## WRh intermetallic (Pmma, No. 51)
DFT-r2SCAN results
unit-cell volume: 58.47 Å³
number of formula units Z: 2

## LaYAgAl intermetallic (P4mm, No. 99)
DFT-PBEsol results
unit-cell volume (Z = 1): 98.26 Å³

## RaZn3O4 (radium zinc oxide) (P2/c, No. 13)
r²SCAN+rVV10 results
unit-cell volume: 244.6 Å³
number of formula units Z: 2

## Sc5O7 (scandium oxide) (C2/m, No. 12)
r²SCAN+rVV10 results
unit-cell volume: 292.6 Å³
number of atoms in the cell: 24
volume per atom: 12.19 Å³

## CuHfO3 (copper hafnium oxide) (R3c, No. 161)
SevenNet-l3i5 (machine-learned potential) results
unit-cell volume (hexagonal axes): 344.4 Å³
number of formula units Z: 6

## Li2ZnSnTe4 (I-42m)
DFT-PBEsol results
unit-cell volume (Z = 2): 484.4 Å³
volume per atom: 30.27 Å³

## ScHf3 (P63/mmc)
DFT-r2SCAN results
unit-cell volume: 180.3 Å³
number of atoms in the cell: 8

## LuGaSn2 (P4/nmm)
DFT-PBEsol results
unit-cell volume: 177.8 Å³
number of atoms in the cell: 8
volume per atom: 22.23 Å³

## Lu2ScAlO6 (lutetium scandium aluminum oxide) (P4/mmm, No. 123)
DFT-PBEsol results
unit-cell volume: 110.2 Å³
number of atoms in the cell: 10

## Al4P2AsSb (I-42m, No. 121)
DFT-PBEsol results
unit-cell volume: 367.8 Å³
number of formula units Z: 2

## YMn2GeSi (I4mm, No. 107)
DFT-HSE06 results
remark: doubtful
unit-cell volume: 184.3 Å³
number of atoms in the cell: 10

## K3TaSe4 (potassium tantalum selenide) (I-43m, No. 217)
r²SCAN+rVV10 results
unit-cell volume (Z = 2): 501.4 Å³

## Cu2HfTe3 (copper hafnium telluride) (P2_1/m, No. 11)
DFT-PBEsol results
unit-cell volume: 283.5 Å³
number of formula units Z: 2

## C22H8I2O2 (P2_1/c, No. 14)
r²SCAN+rVV10 results
unit-cell volume (68 atoms): 761.6 Å³

## BiRuV2O6 (bismuth ruthenium vanadium oxide) (R3, No. 146)
PET-OMat-S (machine-learned potential) results
remark: not the ground state
unit-cell volume (hexagonal axes, Z = 3): 358.6 Å³
volume per atom: 11.95 Å³

## ordered InBr0.5I0.5 (Amm2, No. 38)
PET-MAD-S 1.6 (machine-learned potential) results
unit-cell volume: 279.3 Å³
number of atoms in the cell: 8

## TiMn2Ga intermetallic (Fm-3m, No. 225)
DFT-PBEsol results
remark: doubtful
unit-cell volume (Z = 4): 201.0 Å³

## VZr2S6 (P-31m)
r²SCAN+D3(BJ) results
unit-cell volume (9 atoms): 189.3 Å³
volume per atom: 21.03 Å³

## K2SnBr6 (I4/m)
DFT (LDA) results
unit-cell volume (18 atoms): 528.2 Å³

## Y2ScP3 (yttrium scandium phosphide) (P-3m1, No. 164)
DFT-r2SCAN results
unit-cell volume (6 atoms): 129.2 Å³

## celestine (SrSO4) (Pnma)
r²SCAN+rVV10 results
unit-cell volume: 301.9 Å³
number of formula units Z: 4

## Y2Ni2Au intermetallic (Cmmm, No. 65)
DFT-r2SCAN results
unit-cell volume (Z = 2): 190.4 Å³

## CuSbSe2 (Cmc2_1, No. 36)
r²SCAN+rVV10 results
unit-cell volume: 388.6 Å³
number of atoms in the cell: 16
volume per atom: 24.29 Å³

## Y2Sc4GaN7 (yttrium scandium gallium nitride) (I4mm, No. 107)
DFT-PBEsol results
unit-cell volume: 337.0 Å³
number of atoms in the cell: 28

## Pt5GeP (P4/mmm, No. 123)
HSEsol results
unit-cell volume: 103.7 Å³
number of formula units Z: 1

## Co (Fm-3m, No. 225)
DFT (LDA) results
unit-cell volume (4 atoms): 40.74 Å³

## Cu2CdSnS4 (P1)
DFT-r2SCAN results
unit-cell volume: 342.3 Å³
number of atoms in the cell: 16

## VPt7 intermetallic (Fm-3m, No. 225)
PET-OMat-S (machine-learned potential) results
unit-cell volume (32 atoms): 491.4 Å³

## Co3GaAl2 intermetallic (P4/mmm, No. 123)
DFT-PBEsol results
unit-cell volume: 67.86 Å³
number of atoms in the cell: 6

## Ta5Nb2W5 intermetallic (C2/m, No. 12)
DFT-r2SCAN results
unit-cell volume: 407.0 Å³
number of atoms in the cell: 24

## C-type Sc2O3
DFT-r2SCAN results
unit-cell volume: 951.2 Å³
number of formula units Z: 16

## NbRhPd2 intermetallic (I4/mmm, No. 139)
DFT-r2SCAN results
unit-cell volume (8 atoms): 120.2 Å³